r2SCAN predicts that Ga$_2$Pt$_2$NiFeTi$_2$ (P-4m2) has a resistivity times mean free path along worst axis of 18.0 ×10⁻¹⁶ Ω m².
r2SCAN predicts that SnIn$_3$Pt$_4$Y$_2$ (P-4m2) has a resistivity times mean free path along worst axis of 52.5 ×10⁻¹⁶ Ω m².
r2SCAN predicts that Ru$_6$ScY$_5$ (Immm) has a resistivity times mean free path along worst axis of 10.3 ×10⁻¹⁶ Ω m².
r2SCAN predicts that Pd$_3$Ba$_4$Si (Pmm2) has a resistivity times mean free path along worst axis of 115 ×10⁻¹⁶ Ω m².
r2SCAN+rVV10 predicts that La$_6$GeSe$_5$ (C2/m) has a resistivity times mean free path along worst axis of 19.3 ×10⁻¹⁶ Ω m².
r2SCAN predicts that BaPdAuIn2 (P4/nmm) has a resistivity times mean free path along worst axis of 35.2 ×10⁻¹⁶ Ω m².
r2SCAN gives Au$_3$RhSr$_2$Ge$_4$ (P-4m2) a resistivity times mean free path along worst axis of 48.4 ×10⁻¹⁶ Ω m².
r2SCAN gives Au$_2$Pd$_3$Ba (P6/mmm) a resistivity times mean free path along worst axis of 28.0 ×10⁻¹⁶ Ω m².
r2SCAN predicts that Ga$_4$ZnNi$_5$ (P4/mmm) has a resistivity times mean free path along worst axis of 9.29 ×10⁻¹⁶ Ω m².
r2SCAN gives Ga$_3$V$_{12}$Ge (Pmmm) a resistivity times mean free path along worst axis of 13.4 ×10⁻¹⁶ Ω m² and a spin polarisation of current of -16 %.
r2SCAN predicts that SnAu$_2$Mg$_7$ (I4/mmm) has a resistivity times mean free path along worst axis of 18.5 ×10⁻¹⁶ Ω m².
r2SCAN gives Zr$_5$CP$_3$ (P6$_3$/mcm) a resistivity times mean free path along worst axis of 31.3 ×10⁻¹⁶ Ω m².
r2SCAN predicts that Rh$_9$Ru$_2$Fe (P4/mmm) has a resistivity times mean free path along worst axis of 13.0 ×10⁻¹⁶ Ω m².
r2SCAN gives Er2 Fe1 Si2 (C2/m) a resistivity times mean free path along worst axis of 84.6 ×10⁻¹⁶ Ω m².
r2SCAN gives Ni4In (I4/m) a resistivity times mean free path along worst axis of 10.1 ×10⁻¹⁶ Ω m² and a spin polarisation of current of 69 %.
r2SCAN gives Zn$_2$LaCaSi$_2$ (P-3m1) a resistivity times mean free path along worst axis of 82.1 ×10⁻¹⁶ Ω m².